Computed values

With BEEF-vdW, we obtain for Ta<sub>6</sub>O (C2/m) a mean density of states in a window of roughly ±0.4 eV centred on E<sub>F</sub> of 0.638 states/eV per atom.
With r²SCAN, we obtain for Zr<sub>5</sub>Ge<sub>3</sub> (P6<sub>3</sub>/mcm) a mean density of states in a window of roughly ±0.4 eV centred on E<sub>F</sub> of 0.478 states/eV per atom.
With HSE06, we obtain for a neutral K vacancy (site 1 of 2) in K3ZrTa2O9 (P-3m1) (45-atom cell) a mean density of states in a window of roughly ±0.4 eV centred on E<sub>F</sub> of 0.377 states/eV per atom.
With PBEsol+SOC, we obtain for V<sub>3</sub>ZrS<sub>5</sub>Te<sub>3</sub> (P3m1) a mean density of states in a window of roughly ±0.4 eV centred on E<sub>F</sub> of 0.735 states/eV per atom, a largest single-site spin moment (m<sub>max</sub>) of 1.238 μB and a maximum absolute m<sub>orb</sub> over all atomic sites of 0.026 μB.
With r²SCAN, we obtain for TiMnAu4 (Cmmm) a mean density of states in a window of roughly ±0.4 eV centred on E<sub>F</sub> of 0.381 states/eV per atom, an electron spin polarization in an energy window around E<sub>F</sub> of 18.35 %, a Γ-point frequency of the computational cell's topmost phonon branch of 227.4 cm⁻¹, a largest single-site spin moment (m<sub>max</sub>) of 4.349 μB and an enthalpy of mixing ΔH<sub>mix</sub> from the I4/mmm end members MnAu<sub>2</sub> and TiAu<sub>2</sub> of -8.849 meV atom⁻¹.
Calculations on a neutral rhodium-site vacancy (site 2 of 2) in HfNbRh<sub>6</sub> (P4/mmm) (supercell of 32 atoms) with r²SCAN yield a mean density of states in a window of roughly ±0.4 eV centred on E<sub>F</sub> of 0.768 states/eV per atom.
Calculations on Mg<sub>2</sub>B<sub>3</sub> (C2/m) with HSE06 (remark: doubtful: it relaxed to a cell whose proportions differ from the given one's by over 8%) yield a mean density of states in a window of roughly ±0.4 eV centred on E<sub>F</sub> of 0.261 states/eV per atom and a Γ-point frequency of the computational cell's topmost phonon branch of 1364 cm⁻¹.
Calculations on copper replacing platinum (next to 8 Co, 2 Nb and 2 Ti) in Ti<sub>2</sub>NbCo<sub>6</sub>Pt<sub>3</sub> (Pm) (substituted fraction x = 1/6) with HSE06 yield a mean density of states in a window of roughly ±0.4 eV centred on E<sub>F</sub> of 0.345 states/eV per atom, an electron spin polarization in an energy window around E<sub>F</sub> of 11.11 %, a total magnetization of the cell of 9.341 μB and a largest single-site spin moment (m<sub>max</sub>) of 1.871 μB.
With LDA, we obtain for TaNb<sub>2</sub>Mo<sub>2</sub>Rh (I4mm) (under 4 GPa pressure) a mean density of states in a window of roughly ±0.4 eV centred on E<sub>F</sub> of 0.697 states/eV per atom.
With AM05, we obtain for SnC<sub>9</sub>Si<sub>2</sub> (P-4m2) (+3.6% uniaxial deformation along [110]) a mean density of states in a window of roughly ±0.4 eV centred on E<sub>F</sub> of 0.048 states/eV per atom.
Calculations on Ir<sub>2</sub>CoNi (I-4m2) with MS1 yield a mean density of states in a window of roughly ±0.4 eV centred on E<sub>F</sub> of 1.139 states/eV per atom.
With HSE06, we obtain for CaNi<sub>2</sub>PtAl<sub>2</sub> (Cmmm) a mean density of states in a window of roughly ±0.4 eV centred on E<sub>F</sub> of 0.249 states/eV per atom, a Voigt–Reuss–Hill shear modulus of 75.89 GPa, an E<sub>Hill</sub> of 188.4 GPa, a Γ-point frequency of the computational cell's topmost phonon branch of 374.5 cm⁻¹, an enthalpy of mixing ΔH<sub>mix</sub> from the P6/mmm end members CaNi<sub>3</sub>Al<sub>2</sub> and CaPt<sub>3</sub>Al<sub>2</sub> of -39.19 meV atom⁻¹ and a VRH Poisson's ratio of 0.242.
Calculations on ZrIrCuAl (F-43m) with OFR2 yield a mean density of states in a window of roughly ±0.4 eV centred on E<sub>F</sub> of 0.604 states/eV per atom.
With LDA, we obtain for a neutral carbon-site vacancy (next to 3 Si and 1 Sn) in SnSi<sub>5</sub>C<sub>2</sub>Ge<sub>4</sub> (P1) (supercell of 24 atoms) a mean density of states in a window of roughly ±0.4 eV centred on E<sub>F</sub> of 0.210 states/eV per atom.
With BEEF-vdW, we obtain for Lu<sub>2</sub>NO (Fd-3m) a mean density of states in a window of roughly ±0.4 eV centred on E<sub>F</sub> of 0.229 states/eV per atom.
With AM05, we obtain for Ag<sub>8</sub>InSbBi<sub>2</sub> (P-4m2) (2:2 superlattice) a mean density of states in a window of roughly ±0.4 eV centred on E<sub>F</sub> of 0.326 states/eV per atom.
Calculations on SrLa<sub>2</sub>Al<sub>2</sub>Ge<sub>4</sub> (P1) (Cm configuration) with optPBE-vdW yield a mean density of states in a window of roughly ±0.4 eV centred on E<sub>F</sub> of 0.484 states/eV per atom.
With N12, we obtain for ZrNi<sub>6</sub>Pt<sub>2</sub> (Immm) a mean density of states in a window of roughly ±0.4 eV centred on E<sub>F</sub> of 1.307 states/eV per atom.
Calculations on neutral interstitial carbon in Au<sub>5</sub>Ag (P4/mmm) (supercell of 24 atoms) with HSE06 yield a mean density of states in a window of roughly ±0.4 eV centred on E<sub>F</sub> of 0.255 states/eV per atom.
Calculations on copper replacing iridium in IrNi<sub>2</sub>Ge (P4/mmm) (substituted fraction x = 1/8) with r²SCAN yield a mean density of states in a window of roughly ±0.4 eV centred on E<sub>F</sub> of 0.720 states/eV per atom.
With GAM, we obtain for MgPdGa (Pnma) a mean density of states in a window of roughly ±0.4 eV centred on E<sub>F</sub> of 0.321 states/eV per atom.
With r²SCAN, we obtain for Ta<sub>8</sub>Pt (I4/mmm) a mean density of states in a window of roughly ±0.4 eV centred on E<sub>F</sub> of 0.788 states/eV per atom.
With r²SCAN, we obtain for Fe2Ni9Pb (P4/mmm) (on the lattice of Fe2Ni9Ge) a mean density of states in a window of roughly ±0.4 eV centred on E<sub>F</sub> of 0.548 states/eV per atom, an electron spin polarization in an energy window around E<sub>F</sub> of -46.11 %, a Voigt–Reuss–Hill shear modulus of 110.4 GPa, an E<sub>Hill</sub> of 290.3 GPa, a single-crystal elastic constant C11 of 367.3 GPa and a single-crystal elastic constant C12 of 219.6 GPa.
With HSE06, we obtain for Mg2Si (Pnma) (-0.8% uniaxial strain along [001]) a mean density of states in a window of roughly ±0.4 eV centred on E<sub>F</sub> of 0.126 states/eV per atom.